When cubic NbCd3 [Pm-3m] is calculated with MACE-MPA-0 (machine-learned potential), the lowest zone-center optical phonon frequency (negative if imaginary) is 111.9 cm-1.

We ran PBEsol on V2TiSiC4 [P3m1] (+2.25% uniaxial strain along [0001], other dimensions held) and found that its lowest zone-center optical phonon frequency (negative if imaginary) is 92.50 cm-1.

When InGa2N2As [Imm2] (+1.5% biaxial strain in the (001) plane, other dimensions held) is calculated with PBEsol, the lowest zone-center optical phonon frequency (negative if imaginary) is 66.55 cm-1.

When trigonal W2VSi2C5 [P3m1] is calculated with PBEsol, the lowest zone-center optical phonon frequency (negative if imaginary) is 49.86 cm-1.

We ran HSEsol on orthorhombic IrPt [Pmma] and found that its lowest zone-center optical phonon frequency (negative if imaginary) is -29.06 cm-1.

Experiment gives unstrained GaN (zinc blende, F-43m) an electronic permittivity of 5.35 (single crystal, 300 K). Experiment gives unstrained GaN (zincblende, F-43m) a refractive index of 2.5 (at 413 nm). We ran r2SCAN on zinc blende gallium mononitride [F-43m] (+2.4% (110) biaxial strain, out-of-plane dimension fixed) and found that its lowest zone-center optical phonon frequency (negative if imaginary) is 496.0 cm-1, its mean clamped-ion dielectric constant is 5.773 and its n_avg (long-wavelength limit, mean over directions) is 2.403.

When tetragonal Be2ZnHgS4 [P-42m] (+0.5% equibiaxial strain in (001)) is calculated with HSE06, the lowest zone-center optical phonon frequency (negative if imaginary) is 68.38 cm-1.

We ran PBEsol on monoclinic SrCu2Ga [C2/m] and found that its lowest zone-center optical phonon frequency (negative if imaginary) is 70.46 cm-1.

We ran r2SCAN on cubic TiRu3 [Pm-3m] and found that its lowest zone-center optical phonon frequency (negative if imaginary) is 132.2 cm-1.

We ran HSE06 on tetragonal HfAu4 [I4/m] and found that its lowest zone-center optical phonon frequency (negative if imaginary) is 75.84 cm-1.

When hexagonal Zr3MnAl3Si2 [P-62m] is calculated with HSE06, the lowest zone-center optical phonon frequency (negative if imaginary) is 152.2 cm-1.

We ran PBEsol on orthorhombic bismuth tungsten oxide (Bi2WO6) [Aea2] (at 6 GPa) and found that its lowest zone-center optical phonon frequency (negative if imaginary) is -105.0 cm-1, its mean clamped-ion dielectric constant is 6.767 and its n_avg (long-wavelength limit, mean over directions) is 2.601.

When gray arsenic (+1.2% equibiaxial strain in (0001)) is calculated with LDA, the lowest zone-center optical phonon frequency (negative if imaginary) is 152.1 cm-1.

We ran PBEsol on La3O4I [P4/mmm] and found that its lowest zone-center optical phonon frequency (negative if imaginary) is 41.66 cm-1, its mean clamped-ion dielectric constant is 4.848, its n_avg (long-wavelength limit, mean over directions) is 2.202 and its Δn (ne − no) is -0.162.

When Mg5GaSn [P4/mmm] is calculated with HSE06, the lowest zone-center optical phonon frequency (negative if imaginary) is 79.69 cm-1.

We ran r2SCAN on hexagonal TaRuCo [P6_3/mmc] (uniaxially strained by +3% along [0001], zero transverse strain) and found that its lowest zone-center optical phonon frequency (negative if imaginary) is 90.37 cm-1.

We ran r²SCAN+D3(BJ) on rhombohedral Hf2PtSe6 [R-3] (fixed Hf2ZrSe6 cell) and found that its lowest zone-center optical phonon frequency (negative if imaginary) is 48.16 cm-1.

When rhombohedral Ga2AlBP4 [R3m] is calculated with r2SCAN, the lowest zone-center optical phonon frequency (negative if imaginary) is 73.22 cm-1, the directionally averaged lattice thermal conductivity κL at 300 K is 19.58 W m⁻¹ K⁻¹, the phonon thermal conductivity κph in the plane normal to c at 300 K is 21.43 W m⁻¹ K⁻¹ and the mean κ_lat of the monoisotopic crystal at T = 300 K is 20.00 W m⁻¹ K⁻¹.

We ran SevenNet-0 (machine-learned potential) on tetragonal V3Ta2TiC6 [P4mm] and found that its lowest zone-center optical phonon frequency (negative if imaginary) is 52.72 cm-1.

When tetragonal KAgC2 [P4_2/mmc] is calculated with PBEsol, the lowest zone-center optical phonon frequency (negative if imaginary) is 22.45 cm-1.

When CuF3 [R-3c] (+1.2% biaxial strain in the (10-10) plane) is calculated with r2SCAN, the lowest zone-center optical phonon frequency (negative if imaginary) is 90.93 cm-1.

When Cr3Ga [Fm-3m] is calculated with MACE-MPA-0 (machine-learned potential), the lowest zone-center optical phonon frequency (negative if imaginary) is 142.6 cm-1.

We ran PBEsol on tetragonal GeSi2 [I-4m2] (-1% equibiaxial strain in (001)) and found that its lowest zone-center optical phonon frequency (negative if imaginary) is 90.37 cm-1, its directionally averaged lattice thermal conductivity κL at 300 K is 64.48 W m⁻¹ K⁻¹, its phonon thermal conductivity κph in the plane normal to c at 300 K is 67.82 W m⁻¹ K⁻¹ and its mean κ_lat of the monoisotopic crystal at T = 300 K is 72.42 W m⁻¹ K⁻¹.

When tetragonal stannous sulfide (SnS) [I4_1md] is calculated with PBEsol, the lowest zone-center optical phonon frequency (negative if imaginary) is -66.97 cm-1.